Formula & Space group & System & Functional & Remark & Highest phonon wavenumber at q = 0 (without LO–TO splitting) [cm^-1] \\
\hline
Ca3Zn3S4Te2 & P3m1 & - & PET-OMat-S (machine-learned potential) & without LO-TO splitting & 330 \\
TaNbN2 & Pmma & - & GGA-PBEsol & without LO-TO splitting & 668 \\
HfPd6Zn & P4/mmm & (001) biaxial strain, ε∥ = +1.5%, ε⊥ = 0 & SevenNet-0 (machine-learned potential) & without LO-TO splitting & 162 \\
IrPdCuGa & F-43m & - & GGA-PBEsol & without LO-TO splitting & 217 \\
C2HgN2Te2 & C2/m & - & rev-vdW-DF2 & without LO-TO splitting & 2120 \\
CuAu-ordered CuInTe2 & P-4m2 & - & r2SCAN+rVV10 & without LO-TO splitting & 182 \\
Mg3AuCu2 & P-3m1 & - & GGA-PBEsol & without LO-TO splitting & 280 \\
BiTaO4 & I41/a & - & r²SCAN & without LO-TO splitting & 808 \\